LaMgAg2 (R-3m) | r2SCAN | average Bader volume of La 24.3 Å³ | average Bader volume of Mg 9.1 Å³ | average Bader volume of Ag 31.5 Å³
Ba2BiCu4O8 (Cmmm) | r2SCAN+U | average Bader volume of Ba 22.4 Å³ | average Bader volume of Bi 16.3 Å³ | average Bader volume of Cu 11.4 Å³ | average Bader volume of O 12.7 Å³
Bi₄Mg₃Sr₂ (Cmce) | r2SCAN+rVV10 | average Bader volume of Sr 21.3 Å³ | average Bader volume of Mg 8.1 Å³ | average Bader volume of Bi 49.4 Å³
L12 Pd₃Y (Pm3̄m) | r2SCAN | average Bader volume of Y 13.2 Å³ | average Bader volume of Pd 18.5 Å³
C13H15N3O5 (P-1) | r2SCAN+rVV10 | average Bader volume of C 9.0 Å³ | average Bader volume of H 4.2 Å³ | average Bader volume of O 17.4 Å³ | average Bader volume of N 16.5 Å³
FeBiSr₂O₆ (I4/m) | r2SCAN+U | average Bader volume of Sr 16.3 Å³ | average Bader volume of Bi 12.0 Å³ | average Bader volume of Fe 7.4 Å³ | average Bader volume of O 13.4 Å³
FeMn₃N₄ (I4̄2m) | r2SCAN | average Bader volume of Mn 9.4 Å³ | average Bader volume of Fe 9.8 Å³ | average Bader volume of N 12.5 Å³
ZnIr₃Mg₆ (C2/m) | r2SCAN | average Bader volume of Mg 6.4 Å³ | average Bader volume of Ir 37.3 Å³ | average Bader volume of Zn 24.4 Å³